DFT results

Crystal & Space group & Method & Result \\
\hline
NbSe10Ta3 & Pm & DFT-PBEsol & volume of the conventional unit cell 433.6 Å³; number of formula units Z 1 \\
BiO4Os & Cmcm & DFT-HSE06 & volume of the conventional unit cell (Z = 4) 314.6 Å³ \\
NaBeP & P63/mmc & DFT-r2SCAN & volume of the conventional unit cell (6 atoms) 102.4 Å³; volume per atom 17.06 Å³ \\
Cl4Na2Pb & Pbam & r2SCAN+rVV10 & volume of the conventional unit cell 362.2 Å³; number of formula units Z 2; volume per atom 25.87 Å³ \\